Computed values

calcium nitride in R3̄c by HSE06 => magnetic moment 0.00 μB/formula unit
dititanium nitride in Fd3̄m by r2SCAN => magnetic moment 0.00 μB per formula unit
Na4SnGe2S6 in C2 by HSE06 => net magnetic moment per formula unit 0.00 μB
TlTaO₃ in P4₁2₁2 by r2SCAN => magnetic moment per formula unit 0.00 μB
HfGeSe3 in Pnma by r2SCAN+rVV10 => net moment 0.00 μB/formula unit
CsZnScS₃ in Cmcm by r2SCAN+rVV10 => net magnetic moment per formula unit 0.00 μB
TiCr₂Ag₉ in P4/mmm by optPBE-vdW (remark: another spin order may be lower) => magnetic moment 11.07 μB/formula unit
YAuGa in P6₃/mmc by r2SCAN => magnetic moment per formula unit 0.00 μB